First-principles data

When HgS (mercury sulfide) (C2/c) (temperature: 300) is calculated with r²SCAN+rVV10, the lattice thermal conductivity in its best direction at 300 K by the Boltzmann equation in r2SCAN is 1.54 W/(m K), the mean lattice thermal conductivity with one isotope of each element at 300 K by the Boltzmann equation in r2SCAN is 1.11 W/(m K), the share of the heat-carrying phonons' scattering that is by four-phonon collisions at 300 K by the Boltzmann equation in r2SCAN is 21.6 %, the free path beyond which half of the heat is carried at 300 K by the Boltzmann equation in r2SCAN is 10.7 nm, the lattice thermal conductivity along a at 300 K by the Boltzmann equation in r2SCAN is 1.15 W/(m K) and the lattice thermal conductivity along b at 300 K by the Boltzmann equation in r2SCAN is 0.80 W/(m K). When HgAsP (Pna21) (temperature: 300) is calculated with r²SCAN+rVV10, the lattice thermal conductivity in its best direction at 300 K by the Boltzmann equation in r2SCAN is 1.30 W/(m K), the mean lattice thermal conductivity with one isotope of each element at 300 K by the Boltzmann equation in r2SCAN is 1.09 W/(m K), the share of the heat-carrying phonons' scattering that is by four-phonon collisions at 300 K by the Boltzmann equation in r2SCAN is 20.1 %, the free path beyond which half of the heat is carried at 300 K by the Boltzmann equation in r2SCAN is 66.3 nm, the lattice thermal conductivity along a at 300 K by the Boltzmann equation in r2SCAN is 1.12 W/(m K) and the lattice thermal conductivity along b at 300 K by the Boltzmann equation in r2SCAN is 0.85 W/(m K). When Al₂GeS (I-42d) is calculated with r2SCAN, the lattice thermal conductivity in its best direction at 300 K by the Boltzmann equation in r2SCAN is 17.40 W/(m K). We ran r2SCAN on BaGa₂Se₄ (barium gallium selenide) (P1) (temperature: 300) and found that its lattice thermal conductivity in its best direction at 300 K by the Boltzmann equation in r2SCAN is 1.62 W/(m K), its mean lattice thermal conductivity with one isotope of each element at 300 K by the Boltzmann equation in r2SCAN is 1.27 W/(m K), its share of the heat-carrying phonons' scattering that is by four-phonon collisions at 300 K by the Boltzmann equation in r2SCAN is 9.0 %, its free path beyond which half of the heat is carried at 300 K by the Boltzmann equation in r2SCAN is 29.9 nm, its lattice thermal conductivity along a at 300 K by the Boltzmann equation in r2SCAN is 1.45 W/(m K) and its lattice thermal conductivity along b at 300 K by the Boltzmann equation in r2SCAN is 1.60 W/(m K). When Gd₄Te₇ (gadolinium telluride) (P-42m) (temperature: 300) is calculated with r2SCAN (remark: without scattering by electrons or spins; metallic, and in good metals electrons carry most of the heat; the lattice part leaves out scattering by electrons, so may be too high), the lattice thermal conductivity in its best direction at 300 K by the Boltzmann equation in r2SCAN is 2.90 W/(m K), the mean lattice thermal conductivity with one isotope of each element at 300 K by the Boltzmann equation in r2SCAN is 2.72 W/(m K), the lattice thermal conductivity along a at 300 K by the Boltzmann equation in r2SCAN is 2.90 W/(m K), the lattice thermal conductivity along b at 300 K by the Boltzmann equation in r2SCAN is 2.90 W/(m K) and the lattice thermal conductivity along c at 300 K by the Boltzmann equation in r2SCAN is 2.19 W/(m K). When CdGaPS (P3m1) (temperature: 300) is calculated with r2SCAN, the lattice thermal conductivity in its best direction at 300 K by the Boltzmann equation in r2SCAN is 21.24 W/(m K), the mean lattice thermal conductivity with one isotope of each element at 300 K by the Boltzmann equation in r2SCAN is 21.20 W/(m K), the share of the heat-carrying phonons' scattering that is by four-phonon collisions at 300 K by the Boltzmann equation in r2SCAN is 17.0 %, the free path beyond which half of the heat is carried at 300 K by the Boltzmann equation in r2SCAN is 171.1 nm, the lattice thermal conductivity along a at 300 K by the Boltzmann equation in r2SCAN is 21.24 W/(m K) and the lattice thermal conductivity along b at 300 K by the Boltzmann equation in r2SCAN is 21.24 W/(m K). When BeGe₂O₅ (Pnnm) (temperature: 300) is calculated with r2SCAN, the lattice thermal conductivity in its best direction at 300 K by the Boltzmann equation in r2SCAN is 20.86 W/(m K), the mean lattice thermal conductivity with one isotope of each element at 300 K by the Boltzmann equation in r2SCAN is 18.66 W/(m K), the share of the heat-carrying phonons' scattering that is by four-phonon collisions at 300 K by the Boltzmann equation in r2SCAN is 5.9 %, the free path beyond which half of the heat is carried at 300 K by the Boltzmann equation in r2SCAN is 109.8 nm, the lattice thermal conductivity along a at 300 K by the Boltzmann equation in r2SCAN is 14.98 W/(m K) and the lattice thermal conductivity along b at 300 K by the Boltzmann equation in r2SCAN is 18.49 W/(m K). When chalcopyrite MgSiP₂ is calculated with r2SCAN, the lattice thermal conductivity in its best direction at 300 K by the Boltzmann equation in r2SCAN is 26.66 W/(m K). When CdInPS (Pmn2₁) (temperature: 300) is calculated with r2SCAN, the lattice thermal conductivity in its best direction at 300 K by the Boltzmann equation in r2SCAN is 16.42 W/(m K), the mean lattice thermal conductivity with one isotope of each element at 300 K by the Boltzmann equation in r2SCAN is 14.95 W/(m K), the share of the heat-carrying phonons' scattering that is by four-phonon collisions at 300 K by the Boltzmann equation in r2SCAN is 24.3 %, the free path beyond which half of the heat is carried at 300 K by the Boltzmann equation in r2SCAN is 209.8 nm, the lattice thermal conductivity along a at 300 K by the Boltzmann equation in r2SCAN is 16.42 W/(m K) and the lattice thermal conductivity along b at 300 K by the Boltzmann equation in r2SCAN is 12.94 W/(m K). When double perovskite Ba₂InSbO₆ is calculated with r2SCAN, the lattice thermal conductivity in its best direction at 300 K by the Boltzmann equation in r2SCAN is 5.27 W/(m K).